Calculated properties

- VRu4Si3 (space group P4/mmm): r2SCAN average Bader volume per V atom 8.7 Å³, average Bader volume per Ru atom 15.5 Å³, average Bader volume per Si atom 10.0 Å³
- barium iridate (space group Cmcm): r2SCAN average Bader volume per Ba atom 20.3 Å³, average Bader volume per Ir atom 12.8 Å³, average Bader volume per O atom 11.5 Å³
- Pd8AgTe2 (space group C2/m): r2SCAN average Bader volume per Pd atom 16.3 Å³, average Bader volume per Ag atom 15.7 Å³, average Bader volume per Te atom 19.8 Å³
- AsRhY2 (space group Amm2): r2SCAN average Bader volume per Y atom 15.7 Å³, average Bader volume per Rh atom 28.4 Å³, average Bader volume per As atom 27.8 Å³
- Al4Ca3Zn2 (space group C2/m): r2SCAN average Bader volume per Ca atom 14.4 Å³, average Bader volume per Zn atom 27.7 Å³, average Bader volume per Al atom 24.9 Å³
- LiPb2GaBr6 (space group R3): r2SCAN+rVV10 average Bader volume per Li atom 4.0 Å³, average Bader volume per Pb atom 25.7 Å³, average Bader volume per Ga atom 23.4 Å³, average Bader volume per Br atom 39.5 Å³
- K3Nd(C2O4)3·3H2O (space group P-1): r2SCAN+rVV10 average Bader volume per K atom 19.6 Å³, average Bader volume per Nd atom 15.5 Å³, average Bader volume per H atom 1.9 Å³, average Bader volume per C atom 5.0 Å³, average Bader volume per O atom 16.6 Å³
- InTi3 (space group Pm-3n): r2SCAN average Bader volume per Ti atom 14.9 Å³, average Bader volume per In atom 27.5 Å³